{"formula": "Ga2AlBN4", "sg": "P-42m", "case": "+0.75% biaxial strain in the (001) plane", "xc": "DFT (r2SCAN)", "out-of-plane strain ε_⊥ for the (001) orientation [%]": -0.724}
{"formula": "LiAl5Te8", "sg": "C2", "xc": "r²SCAN+rVV10", "formation energy from the elements [eV per atom]": -0.61}
{"formula": "Ca3MgBr6Cl2", "sg": "C2/m", "xc": "r²SCAN+rVV10", "unsigned quadrupole coupling constant (QCC) of Cl [MHz]": 9.28, "highest zero-field quadrupole resonance frequency of the Cl nuclei [MHz]": 5.03}
{"formula": "high-temperature germanium diselenide", "case": "Ge antisite on the Se site, site 4e at 0.17 0.02 0.19", "xc": "r²SCAN+rVV10 with HSE06 band edges", "zero-phonon transition energy for electron capture by the q = +2 defect [eV]": 1.76, "reorganization energy for electron capture by the q = +2 defect [eV]": 0.69, "mean energy of the phonons coupled to electron capture by a center of charge +2 [meV]": 10, "lower limit of the Huang-Rhys parameter for electron capture at q = +2": 66.9, "classical barrier for nonradiative electron capture in the +2 charge state [eV]": 0.41, "emission peak energy for radiative electron capture in charge state +2 [eV]": 1.06}
{"formula": "bixbyite indium sesquioxide", "case": "W at the In position neighboring an In monovacancy", "xc": "hybrid DFT (HSE06)", "association energy (isolated defects minus complex) for E_F at midgap [eV]": 1.54, "association energy (isolated defects minus complex) for E_F at the CBM [eV]": 3.89, "association energy (isolated defects minus complex) for neutral defects [eV]": 5.44}
{"formula": "UPo3", "sg": "P21/m", "xc": "r²SCAN+rVV10", "magnitude of the U spin magnetic moment with spin-orbit coupling [μ_B]": 2.13}
{"formula": "La2Sn3SiSb2", "sg": "Fmmm", "xc": "DFT (r2SCAN)", "average distance d_avg from Si to the 12 nearest atoms [Å]": 3.361}
{"formula": "CdGa4Sb4Se", "sg": "R3m", "case": "mobile electrons", "xc": "HSE06 with spin–orbit coupling", "thermopower S with 1e+18 carriers/cm³ at 600 K [uV/K]": -255, "thermopower S with 1e+19 carriers/cm³ at 600 K [uV/K]": -150, "thermopower S with 1e+20 carriers/cm³ at 600 K [uV/K]": -123}
{"formula": "PrCd2", "sg": "P6/mmm", "xc": "DFT (r2SCAN)", "elastic stiffness C11 [GPa]": 117, "elastic stiffness C12 [GPa]": 37.7, "elastic stiffness C13 [GPa]": 38.1, "elastic stiffness C33 [GPa]": 45.5, "elastic stiffness C44 [GPa]": 20.1}
{"formula": "CeCuAl", "sg": "P-62m", "xc": "DFT (r2SCAN)", "Ce 5d PDOS at E_F (states/eV/Ce atom)": 0.75, "Ce 4f PDOS at E_F (states/eV/Ce atom)": 1.55, "Cu 3d PDOS at E_F (states/eV/Cu atom)": 0.083, "Al 3p PDOS at E_F (states/eV/Al atom)": 0.30}
{"formula": "ZrSiO4(110) with a Pb(110) overlayer", "xc": "r²SCAN+rVV10", "remark": "this method failed a lab check: work of separation", "work of separation W_sep [J/m²]": 0.318}
{"formula": "Ti2Ge5C7", "sg": "R3m", "case": "+1.2% biaxial strain in the (0001) plane", "xc": "DFT-PBEsol", "static ε_r": 16.5}
{"formula": "monoclinic indium monoselenide", "case": "Sb at the Se position, in the growth that favours it most", "xc": "r²SCAN+rVV10 with HSE06 band edges", "remark": "further charges may be stable", "formation energy in the +3 charge state with the Fermi level at the valence band maximum [eV]": 0.99, "formation energy in the +2 charge state with the Fermi level at the valence band maximum [eV]": 1.21, "formation energy in the +1 charge state with the Fermi level at the valence band maximum [eV]": 1.06, "formation energy in the 0 charge state with the Fermi level at the valence band maximum [eV]": 1.48, "formation energy in the -1 charge state with the Fermi level at the valence band maximum [eV]": 1.70}
{"formula": "BiSbOSe2", "sg": "P4/nmm", "xc": "r²SCAN+rVV10", "density [g/cm³]": 7.33}
{"formula": "Ca5PbCl12", "sg": "C2/m", "xc": "r²SCAN+rVV10", "NN Ca–Cl separation [Å]": 2.74, "NN Pb–Cl separation [Å]": 2.89}
{"formula": "MgPd2Pt5", "sg": "I4/mmm", "xc": "DFT (r2SCAN)", "occupation n_4d per Pd atom": 9.3, "centre of gravity of the occupied Pd 4d states with respect to the Fermi energy [eV]": -2.69, "occupation n_5d per Pt atom": 9.0, "centre of gravity of the occupied Pt 5d states with respect to the Fermi energy [eV]": -3.32}